Within hybrid DFT (HSE06), FeCu2Ga3 (P4/mmm) is found to have a computed E_gap of 0.0 eV.

Within r2SCAN with HSE06 band edges, a Mg vacancy defect in V2Mg3O8 (No. 166) (in the growth that favours it most) (remark: further charges may be stable) is found to have a defect formation energy E^f for a mid-gap Fermi level of 2.31 eV.

Within HSE06+SOC, holes in Al4Y4O11 (No. 1) is found to have a maximum power factor per unit relaxation time (PF/τ) at room temperature of 7.8 ×10¹⁰ W/(m K² s), a maximum power factor per unit relaxation time (PF/τ) at 600 K of 15 ×10¹⁰ W/(m K² s) and a maximum power factor per unit relaxation time (PF/τ) at 900 K of 20 ×10¹⁰ W/(m K² s).

SnIn2CdAs4 (No. 121) (at 300 K) was studied in r2SCAN+rVV10, where its median mean free path of heat carriers equals 300 nm, its thermal-conductivity-weighted median phonon group velocity equals 2.1 km s⁻¹ and its median τ_ph (heat carriers) equals 140 ps.

Within DFT (r2SCAN), LaNiGa6 (P4/mmm) is found to have an imaginary part of the interband dielectric function at 3 eV of 24 and an imaginary part of the interband dielectric function at 5 eV of 8.1.

Within DFT (PBEsol), Sb2CrO2Te3 (No. 139) is found to have a net magnetization of 0.4 μB per atom.

Within DFT (r2SCAN), Ga2Ir7La3 (No. 166) is found to have a C11 of 296 GPa, a C12 of 127 GPa, a C13 of 133 GPa, a C33 of 299 GPa, a C44 of 62.3 GPa and a C14 of 8.9 GPa.

Within r2SCAN+U and HSE06, BaDyFe4O7 (P1) (remark: signs depend on the cell's orientation) is found to have a piezoelectric constant e11 of -0.20 C/m2, a piezoelectric constant e12 of 0.16 C/m2, a piezoelectric constant e13 of 0.56 C/m2, a piezoelectric constant e14 of -0.70 C/m2, a piezoelectric constant e15 of 0.58 C/m2 and a piezoelectric constant e16 of -0.01 C/m2.

Within r2SCAN+rVV10, HgCsIBr2 (No. 11) is found to have a Cs 5p electron count per atom (filled states) of 6.0, a centre of gravity of the occupied Cs 5p states with respect to the top of the valence band of -6.97 eV, a Hg 5d electron count per atom (filled states) of 10, a centre of gravity of the occupied Hg 5d states with respect to the top of the valence band of -5.80 eV, an I 5p electron count per atom (filled states) of 5.4 and a centre of gravity of the occupied I 5p states with respect to the top of the valence band of -1.05 eV.

Within r2SCAN and r2SCAN+rVV10, Sb2S3 (No. 166) is found to have an ε(0) of 148. In experiments on Sb2S3 (Pnma), the static permittivity is 15 (in the basal plane).

YCsS2 (No. 166) was studied in hybrid DFT (HSE06), where its computed smallest direct gap equals 3.710 eV.

Within r2SCAN+rVV10, MnLaBaSe4 (No. 63) is found to have a saturation magnetic polarisation J_s of 0.25 T and a degree of spin polarisation at the Fermi energy of 100 %.

Within r2SCAN+SOC, a (110)-oriented surface of ZnPt5Rh4 (No. 123) (3.9 Å film) is found to have a DOS within ~0.2 eV of E_F of 1.566 states/eV per atom.

Within DFT (PBEsol), Sr2CaSb2 (No. 164) (remark: doubtful) is found to have an ε(0) of 18.

Within r2SCAN+rVV10, the Mo2C(010) [Pbcn]/ZnO(10-10) [P63mc] interface is found to have a minimum distance across the interface d_min of 2.00 Å and an interfacial dipole of -0.08 eV.

Within r2SCAN+rVV10 with HSE06 band edges, S vacancy in Sb16Se21S3 (P-1) (site 2i at 0.12 0.81 0.3, in the growth that favours it most) (remark: further charges may be stable) is found to have an energy of formation for net charge +2 with the electron chemical potential at the VBM of -0.53 eV, an energy of formation for net charge +1 with the electron chemical potential at the VBM of 0.41 eV and an energy of formation for net charge 0 with the electron chemical potential at the VBM of 1.00 eV.